At the hybrid DFT (HSE06) level, F-43m ZnS(110) on F-43m BeSe(110) shows a ΔE_v (ZnS relative to BeSe) of -0.59 eV.
According to r²SCAN+rVV10 with HSE06 band edges, the SnSb2Te4(0001)/Ca2Ge(100) heterointerface has a ΔE_v (SnSb2Te4 relative to Ca2Ge) of -0.236 eV and a ΔE_c (SnSb2Te4 relative to Ca2Ge) of -0.713 eV.
At the r²SCAN+rVV10 with HSE06 band edges level, P21/c LaVO4(001) on C2/c Ta2O5(111) shows a ΔE_v (LaVO4 relative to Ta2O5) of -1.03 eV and a ΔE_c (LaVO4 relative to Ta2O5) of -0.594 eV.
At the r²SCAN+rVV10 with HSE06 band edges level, R-3m Al4C3(0001) on P42/ncm AuBr(001) shows a ΔE_v (Al4C3 relative to AuBr) of 1.00 eV and a ΔE_c (Al4C3 relative to AuBr) of 0.64 eV.
At the hybrid DFT (HSE06) level, the InGaP2(112) [zincblende (110)]/BeTe(110) heterointerface (remark: not checked against measurements) shows a ΔE_v (InGaP2 relative to BeTe) of -0.22 eV and a ΔE_c (InGaP2 relative to BeTe) of -0.81 eV.
According to r²SCAN+rVV10 with HSE06 band edges, the PbBrF(001)/CrN(100) heterointerface has a ΔE_v (PbBrF relative to CrN) of -2.49 eV and a ΔE_c (PbBrF relative to CrN) of -0.851 eV.
According to r²SCAN+rVV10 with HSE06 band edges, the NbFeSb(110)/CuInSe2(110) heterointerface has a ΔE_v (NbFeSb relative to CuInSe2) of 0.658 eV and a ΔE_c (NbFeSb relative to CuInSe2) of 1.17 eV.
At the r²SCAN+rVV10 with HSE06 band edges level, the BeAl2O4(101)/MgSiN2(010) heterointerface shows a ΔE_v (BeAl2O4 relative to MgSiN2) of -1.34 eV and a ΔE_c (BeAl2O4 relative to MgSiN2) of 1.47 eV.